First-principles data

| Compound | Symmetry | Case | Functional | Remark | Result | measured |
|---|---|---|---|---|---|---|
| zinc-blende ZnS | F-43m | +2% biaxial strain in the (001) plane | GW (G₀W₀@PBE) | - | computed smallest direct gap 3.215 eV | unstrained ZnS (zincblende, F-43m): band gap 3.8 eV (direct) |
| monoclinic Ge$_{2}$P$_{2}$Se$_{6}$ | Pc | gap: HSE06, wavelength: 589, thickness: 500 | r2SCAN+rVV10 with independent particles and HSE06's gap, where absorption reaches 1 per μm | by direct transitions alone, 0.18 eV above the indirect gap | photon energy at which absorption reaches 1 per μm 2.37 eV | - |